## LiYAs2 (P21/m), no spin
DFT-r2SCAN results
density ρ: 5.16 g/cm³
cohesive energy of the solid: 4.01 eV/atom
Fermi-level density of states: 0.09 per eV per atom

## Zr2CBi2 (R-3m)
r2SCAN+rVV10 results
density ρ: 8.99 g/cm³
signed distance to the hull of all other phases (positive above): 73 meV/atom
cohesive energy of the solid: 5.56 eV/atom
Fermi-level density of states: 0.48 per eV per atom

## KGeSiH (P63mc)
DFT-r2SCAN results
density ρ: 2.79 g/cm³
signed distance to the hull of all other phases (positive above): 7 meV/atom
cohesive energy of the solid: 3.12 eV/atom

## NbS2ICl (Cm)
r2SCAN+rVV10 results
density ρ: 4.37 g/cm³
signed distance to the hull of all other phases (positive above): 148 meV/atom
cohesive energy of the solid: 4.02 eV/atom